## PBrCl8 (Imm2)
r²SCAN+D4 results
magnetic moment: 0.00 μB per formula unit

## NbTiO4 (I-4m2)
r2SCAN results
magnetic moment: 0.76 μB per formula unit

## Sc3MnC3 (Cmcm)
r2SCAN results
magnetic moment: 0.00 μB per formula unit

## Na2CuVS4 (P-42m)
r²SCAN+rVV10 results
magnetic moment: 0.00 μB per formula unit

## HfV3S3Se5 (P3m1)
rVV10 results
remark: another spin order may be lower
magnetic moment: 3.09 μB per formula unit

## Si2O3(CO3) (Pmn21)
r²SCAN+rVV10 results
magnetic moment: 0.00 μB per formula unit

## K4LiNb5O15 (Pm)
r²SCANh results
magnetic moment: 0.00 μB per formula unit

## Fe3Cu (Pmm2)
BEEF-vdW results
remark: another spin order may be lower
magnetic moment: 7.10 μB per formula unit

## Ca2ZnAlO3(PO4) (P21)
r2SCAN results
magnetic moment: 0.00 μB per formula unit

## Mn2Ge2Se3Te (Pm)
LDA results
remark: another spin order may be lower
magnetic moment: 9.66 μB per formula unit

## ThI2Br2 (P4bm)
r²SCAN+rVV10 results
magnetic moment: 0.00 μB per formula unit

## BaCeAuTe3 (Cmcm)
TASK results
remark: another spin order may be lower
magnetic moment: 1.00 μB per formula unit

## double perovskite Ba2CdReO6
r2SCAN results
magnetic moment: 1.0 μB per formula unit

## Co2ZnPb (Immm)
vdW-DF results
remark: another spin order may be lower
magnetic moment: 0.72 μB per formula unit

## Cs2MnSn3O8 (R3m)
r²SCAN+U results
magnetic moment: 0.00 μB per formula unit

## Sc5Al3 (P63/mcm)
r2SCAN results
magnetic moment: 0.00 μB per formula unit

## KNiP3O9 (R3)
optB86b-vdW+U results
magnetic moment: 2.00 μB per formula unit

## FePtPd2 (P3m1)
r2SCAN results
remark: another spin order may be lower
magnetic moment: 3.92 μB per formula unit

## SrMg (Pm-3m)
r²SCAN+rVV10 results
magnetic moment: 0.00 μB per formula unit

## BaScSbS (P4/nmm)
r²SCAN+rVV10 results
magnetic moment: 0.00 μB per formula unit

## K3Pt2O6 (R-3)
r2SCAN results
magnetic moment: 1.00 μB per formula unit

## Ca3ZnSi2 (P21/m)
r2SCAN results
magnetic moment: 0.00 μB per formula unit

## Mn2GeAs3 (Cc)
r2SCAN results
magnetic moment: 9.0 μB per formula unit

## CaMn2Si4O12 (P-1)
r²SCAN+U+rVV10 results
magnetic moment: 0.00 μB per formula unit

## Eu2H3I (P-3m1)
r2SCAN results
remark: the magnetic order is undecided
magnetic moment: 14.00 μB per formula unit

## UCoGa5 (P4/mmm)
r2SCAN results
magnetic moment: 0.00 μB per formula unit

## Sr3BiBr3 (I4132)
r²SCAN+rVV10 results
magnetic moment: 0.00 μB per formula unit

## La5Ge3 (P63/mcm)
PBEsol results
magnetic moment: 0.00 μB per formula unit

## Ba2HfCrO6 (I4/mmm)
PBE+U results
magnetic moment: 0.00 μB per formula unit

## TlGeSe3 (Cc)
r2SCAN results
magnetic moment: 0.00 μB per formula unit

## V2Zr2Se7Te (Pm)
HSE06+D3(BJ) results
remark: another spin order may be lower
magnetic moment: 2.86 μB per formula unit

## Ni2TiO4 (Fd-3m)
r²SCAN+U results
magnetic moment: 4.00 μB per formula unit